Compound & Space group & System & Method & Remark & Result & observed \\
\hline
beta-Si3N4 & P63/m & N vacancy, site 2c at 1/3 2/3 0.25 & HSE06 & further charges may be stable & (+1/0) defect level above the top of the valence band 2.85 eV; (+1/0) defect level below the bottom of the conduction band 2.92 eV; (-1/-2) defect level above the top of the valence band 5.31 eV; (-1/-2) defect level below the bottom of the conduction band 0.46 eV; (-2/-3) defect level above the top of the valence band 5.39 eV; (-2/-3) defect level below the bottom of the conduction band 0.37 eV & - \\
hexagonal gallium nitride & - & Be-on-Ga substitution & r²SCAN & - & (0/-1) defect level above the top of the valence band -0.09 eV & GaN (P63mc): defect level above the valence band 0.113 eV (for Be, acceptor, -/0 transition, Ga site, photoluminescence) \\
cubic ZnBe$_{3}$Te$_{4}$ & P$\bar{4}$3m, cubic & Tb-on-Zn substitution & r2SCAN with HSE06 band edges & 4f levels left out & (+1/0) defect level above the top of the valence band 1.78 eV; (+1/0) defect level below the bottom of the conduction band 0.93 eV; (0/-1) defect level above the top of the valence band 2.48 eV & - \\
orthorhombic RhGeTe & Pbca, orthorhombic & Br-on-Te substitution & HSE06 & further charges may be stable & (+1/0) defect level above the top of the valence band 0.66 eV; (+1/0) defect level below the bottom of the conduction band 0.00 eV & - \\
O-Si-N glass (36.4 at.% Si and 18.2 at.% N, balance O) & - & Os-on-Si substitution, mean over sites & HSE06 & this method failed its lab check in oxides; a learned potential made the glass; HSE06 spreads holes too much in silica; often metastable & (+2/+1) defect level above the top of the valence band -0.15 eV; (+2/+1) defect level below the bottom of the conduction band 5.61 eV & - \\
triclinic GaPSeS$_{3}$ & P1, triclinic & Mg-on-Ga substitution & DD-RSH-CAM & further charges may be stable & (0/-1) defect level above the top of the valence band 0.73 eV; (0/-1) defect level below the bottom of the conduction band 2.94 eV & - \\
BaLa2In2O7 & P42/mnm & N on O's site, site 8h at 0 0.5 0.11 & HSE06 & further charges may be stable & (+3/+1) defect level above the top of the valence band 1.20 eV; (+3/+1) defect level below the bottom of the conduction band 2.88 eV; (+1/0) defect level above the top of the valence band 1.34 eV; (+1/0) defect level below the bottom of the conduction band 2.74 eV; (0/-1) defect level above the top of the valence band 1.59 eV; (0/-1) defect level below the bottom of the conduction band 2.49 eV & - \\
Zn3In2Se6 & R3 & Se on In's site, site 3a at 0 0 0.16 & HSE06 & - & (+1/0) defect level above the top of the valence band 0.73 eV; (+1/0) defect level below the bottom of the conduction band 1.16 eV; (0/-1) defect level above the top of the valence band 1.04 eV; (0/-1) defect level below the bottom of the conduction band 0.84 eV & - \\
double perovskite La$_{2}$MgGeO$_{6}$ & - & Zr-on-La substitution & HSE06 & - & (-2/-3) defect level above the top of the valence band 5.87 eV; (-2/-3) defect level below the bottom of the conduction band 0.12 eV & - \\
tetragonal Ag$_{2}$MgGeO$_{4}$ & I$\bar{4}$, tetragonal & Al-on-Mg substitution & HSE06 & further charges may be stable & (+1/0) defect level above the top of the valence band 1.93 eV; (+1/0) defect level below the bottom of the conduction band 0.05 eV & - \\
zircon-type ZrSiO$_{4}$ & - & N-P pair (N$_{\mathrm{O}}$–P$_{\mathrm{Si}}$) & r²SCAN & the host may rearrange around N_O–P_Si(+3) & (+3/+2) defect level above the top of the valence band -0.25 eV & - \\
triclinic Mg$_{4}$ZrN$_{4}$ & P$\bar{1}$, triclinic & S-on-N substitution, site 2i at 0.35 0.34 0.49 & HSE06 & - & (+1/0) defect level above the top of the valence band 2.38 eV; (+1/0) defect level below the bottom of the conduction band 0.03 eV & - \\